Calculated properties

Formula & Space group & Theory & Result \\
\hline
CuAs2O4 & P4_2/mbc, #135 & DFT-r2SCAN & bulk modulus K0 in the static approximation 30 GPa; isobaric heat capacity at 300 K 137.2 J/(mol K); mass-specific heat capacity at 300 K 0.495 J/g·K \\
Ba3SiO5 & I4/mcm & DFT-r2SCAN & bulk modulus K0 in the static approximation 83 GPa; 0 K bulk modulus 81 GPa; 300 K bulk modulus 77 GPa; isobaric heat capacity at 300 K 187.2 J/(mol K); mass-specific heat capacity at 300 K 0.361 J/g·K \\